When TiWC2 (space group P4/mmm) is calculated with r2SCAN meta-GGA, the unit cell volume (Z = 1) is 40.64 Å³ and the volume per atom is 10.16 Å³.
When Sr2Ag2BiP (space group P3m1) is calculated with r2SCAN+rVV10, the unit cell volume is 158.2 Å³ and the number of formula units Z is 1.
When BeMgSn2As4 (space group I-42m) is calculated with HSE06 hybrid DFT, the unit cell volume (16 atoms) is 393.3 Å³ and the volume per atom is 24.58 Å³.
When Ba6Ag5Bi (space group Immm) is calculated with r2SCAN meta-GGA, the unit cell volume (24 atoms) is 847.2 Å³.